Compound  Space group  Method  Unscreened plasma frequency [eV]  Square root of the mean-square Fermi velocity [×10⁶ m/s]  Spin-summed Fermi-level DOS [per eV per atom]  Eliashberg coupling constant λ  Transport electron-phonon coupling constant  Phonon energy at which the cumulative transport electron-phonon coupling reaches half its total [meV]
Y2Au3GaAl4  #115  DFT-r2SCAN  5.2  0.76  0.35  0.42  0.43  12